Computed values

Compound & Symmetry & Theory & Result \\
\hline
ordered ScSe$_{0.25}$S$_{0.75}$ & No. 65 & r2SCAN & volume of the unit cell (16 atoms) 294.6 Å³; volume per atom 18.41 Å³ \\
NbNi$_{2}$Ir & No. 59 & r2SCAN & cell volume V (Z = 2) 104.6 Å³ \\
perovskite SmCrO$_{3}$ & - & HSEsol & cell volume V 218.8 Å³; number of atoms in the cell 20 \\
Ge & No. 12 & Tersoff (force field) & conventional cell volume (12 atoms) 298.1 Å³ \\